[BEEF-vdW] Ga4N3P (space group I-42m), N-site C (site 2 of 2), dopant: C, 8.33%: theoretical gap between the highest occupied and lowest unoccupied levels = 0.000 eV